{"compound": "tetragonal ordered In₀.₅Al₀.₅P", "space_group": "P-4m2", "system": "at the lattice parameters of GaAlP₂", "method": "GLLB-SC", "average electron effective mass [m₀]": 0.36}
{"compound": "tetragonal LiLaOI₂", "space_group": "P4/nmm", "method": "r2SCAN+D4", "magnetization M [Bohr magnetons per atom]": 0.00}
{"compound": "rhombohedral Ca₃PN", "space_group": "R-3c", "method": "r2SCAN+rVV10", "remark": "without LO-TO splitting", "ω_max(Γ) [cm^-1]": 473}
{"compound": "tetragonal La₂ThS₄", "space_group": "I-42d", "method": "r2SCAN meta-GGA", "enthalpy of formation [eV atom⁻¹]": -2.31}
{"compound": "RbCd2Bi2", "space_group": "P-3m1", "method": "r2SCAN meta-GGA", "crystal density [g/cm³]": 6.66, "cohesive energy (E_coh) [eV atom⁻¹]": 1.72, "D(E_F) [per eV per atom]": 0.49}
{"compound": "400 °C-annealed GaAs with a GaSb content of 8% and zinc doping of 10^19.35 cm⁻³ (growth conditions: 500 °C, anion share 0.6, 10^−1 bar hydrogen)", "method": "HSE (33% exact exchange) with PBEsol spin-orbit shift", "E_A − E_V [eV]": 0.0226}
{"compound": "monoclinic RbFeTe₂", "space_group": "C2/c", "method": "r2SCAN linear response", "θ_CW (linear response) [K]": -1623}
{"compound": "tetragonal ordered Ta₀.₅Nb₀.₅Ru", "space_group": "P4/mmm", "method": "DFT (PBEsol)", "softest optical mode frequency at q = 0 (negative if unstable) [cm^-1]": 107.4}
{"compound": "trigonal WNb₂", "space_group": "P-3m1", "method": "BLYP", "near-Fermi-level density of states (DOS, window half-width ≈ 0.2 eV) [states/eV per atom]": 0.981, "Fermi-surface average of v_F [10⁵ m/s]": 4.689}
{"compound": "NaMgAs", "space_group": "P4/nmm", "method": "PET-OMAD-S (machine-learned potential)", "isotropic shear modulus μ (Hill approximation) [GPa]": 18.66, "Young's modulus (Voigt–Reuss–Hill average) [GPa]": 46.93, "elastic constant C11 [GPa]": 71.86, "elastic constant C12 [GPa]": 8.33, "elastic constant C13 [GPa]": 17.51, "elastic constant C33 [GPa]": 59.97}
{"compound": "cubic Pb₂Si₃O₈", "space_group": "I-43m", "method": "r2SCAN meta-GGA", "enthalpy of formation [eV atom⁻¹]": -2.33}
{"compound": "tetragonal W₂MnB₂", "space_group": "P4/mbm", "method": "r2SCAN meta-GGA", "theoretical E_gap [eV]": 0.00}